A Si-on-Hf substitution next to interstitial H in monoclinic hafnia (P2$_{1}$/c, no. 14) was studied in DFT-r2SCAN, where its metastable (+/0) charge transition level above the VBM equals 3.65 eV and its metastable (0/-) charge transition level above the VBM equals 1.65 eV.
Within PBE0, a S-on-O substitution next to interstitial F in alpha-quartz silicon dioxide (P3$_{2}$21, no. 154) is found to have a metastable (2+/+) charge transition level above the VBM of 0.49 eV.
Within DFT-r2SCAN, a C-on-Al substitution next to an O monovacancy in corundum (aluminum oxide) (remark: C_Al–v_O can rearrange into a lower defect) is found to have a metastable (2+/+) charge transition level above the VBM of 1.78 eV and a metastable (+/0) charge transition level above the VBM of 3.79 eV.
Within DFT-HSE06, a N-on-O substitution next to a Si-on-La substitution in hexagonal lanthana is found to have a metastable (4+/3+) charge transition level above the VBM of 1.61 eV, a metastable (4+/3+) charge transition level below the CBM of 3.70 eV, a metastable (2+/+) charge transition level above the VBM of 2.41 eV, a metastable (2+/+) charge transition level below the CBM of 2.90 eV, a metastable (+/0) charge transition level above the VBM of 1.79 eV and a metastable (+/0) charge transition level below the CBM of 3.52 eV.
Within DFT-r2SCAN, a Sr-on-Zr substitution next to a Sr-on-Zr substitution in m-zirconium dioxide (remark: the host may rearrange around Sr_Zr–Sr_Zr(-2)) is found to have a metastable (-/2-) charge transition level above the VBM of 0.48 eV and a metastable (2-/3-) charge transition level above the VBM of 1.64 eV.
Within DFT-r2SCAN, a La-on-Hf substitution next to a Sc-on-Hf substitution in HZO (HfZrO$_{4}$) (Pc, no. 7) (compositionally ordered alloy) is found to have a metastable (-/2-) charge transition level above the VBM of 0.45 eV.
Within DFT-HSE06, an Al-on-Ti substitution next to a Ga-on-Ti substitution in rutile titania (P4$_{2}$/mnm, no. 136) (remark: sensitive to the host's soft mode) is found to have a metastable (0/-) charge transition level above the VBM of 0.67 eV, a metastable (0/-) charge transition level below the CBM of 2.71 eV, a metastable (-/2-) charge transition level above the VBM of 0.31 eV and a metastable (-/2-) charge transition level below the CBM of 3.07 eV.
Within DFT-r2SCAN, a Si-on-Ga substitution next to a Te-on-As substitution in gallium(III) arsenide (GaAs) is found to have a metastable (+/0) charge transition level above the VBM of 0.72 eV.
Ga on Ge's site next to N on O's site in rutile GeO2 (P42/mnm) was studied in DFT-HSE06, where its metastable (2+/+) charge transition level above the VBM equals 1.13 eV, its metastable (2+/+) charge transition level below the CBM equals 2.61 eV, its metastable (+/0) charge transition level above the VBM equals 1.27 eV, its metastable (+/0) charge transition level below the CBM equals 2.47 eV, its metastable (0/-) charge transition level above the VBM equals 0.60 eV and its metastable (0/-) charge transition level below the CBM equals 3.14 eV.
Within DFT-HSE06, a Si-on-Ga substitution next to an O monovacancy in monoclinic gallium(III) oxide (remark: Si_Ga–v_O(+3) has rearranged away from the named sites) is found to have a metastable (3+/2+) charge transition level above the VBM of 3.89 eV and a metastable (3+/2+) charge transition level below the CBM of 0.29 eV.